Calculated properties

compound & symmetry & theory & result \\
\hline
Y$_{2}$Rh & Pnma & r²SCAN & electric field gradient (EFG) V$_{zz}$ at rhodium nuclei 5.81 ×10²¹ V/m²; Rh quadrupolar asymmetry parameter η$_{Q}$ 0.51 \\
BaPb$_{2}$MnBr$_{8}$ & P2/m & r2SCAN+U+rVV10 & electric field gradient (EFG) V$_{zz}$ at manganese nuclei 1.64 ×10²¹ V/m²; Mn quadrupolar asymmetry parameter η$_{Q}$ 0.17; magnitude of the Mn quadrupole coupling constant 13.1 MHz; max. NQR freq. (Mn) 3.89 MHz \\